DFT results

r2SCAN gives Ra4Re6O19 (space group I23, #197) a unit cell volume (58 atoms) of 853.2 Å³ and a volume per atom of 14.71 Å³.
r2SCAN+rVV10 predicts that AuGeSb2Se5 (space group P2/m, #10) has a unit cell volume (18 atoms) of 466.9 Å³.
HSE06+D3(BJ) predicts that LuClI2 (space group P21/m, #11) has a unit cell volume of 257.3 Å³, a number of atoms in the cell of 8 and a volume per atom of 32.17 Å³.
r2SCAN predicts that CaU2N4 (space group P4/mmm, #123) has a unit cell volume of 105.7 Å³ and a number of formula units Z of 1.
PBE predicts that CoCuSi2 (space group Pmn21, #31) has a unit cell volume (8 atoms) of 100.5 Å³.
PET-MAD-S 1.6 (machine-learned potential) predicts that Cs2BrIF2 (space group I4mm) has a unit cell volume (12 atoms) of 394.1 Å³.
PBEsol predicts that CsAlTe2 (space group C2/c) has a unit cell volume of 631.7 Å³ and a number of formula units Z of 4.
MACE-MPA-0 (machine-learned potential) gives Al2GaSb3 (space group I-4m2, #119) a unit cell volume of 358.3 Å³ and a number of formula units Z of 2.
r2SCAN predicts that SrLaAg2 (space group P4/mmm, #123) has a unit cell volume of 115.4 Å³, a number of formula units Z of 1 and a volume per atom of 28.86 Å³.
r2SCAN predicts that LiNbN2 (space group Pnma, #62) has a unit cell volume (Z = 4) of 188.8 Å³.
PBE predicts that Ti2CN (space group R-3m) has a unit cell volume (hexagonal axes, 12 atoms) of 118.4 Å³ and a volume per atom of 9.867 Å³.
HSE06 gives RuTi3Al4 (space group P4/mmm, #123) a unit cell volume (Z = 1) of 122.6 Å³.
PET-MAD-S 1.6 (machine-learned potential) gives Hg3S2Se (space group P63mc, #186) a unit cell volume of 328.1 Å³ and a number of atoms in the cell of 12.
r2SCAN predicts that Sn5Se4Te (space group I4/mmm, #139) has a unit cell volume of 566.4 Å³ and a number of formula units Z of 2.
HISS+SOC gives InSb (space group P-6m2) a unit cell volume (2 atoms) of 53.55 Å³.
PBEsol gives Zn2GaIn (space group Pmma, #51) a unit cell volume of 143.9 Å³ and a number of formula units Z of 2.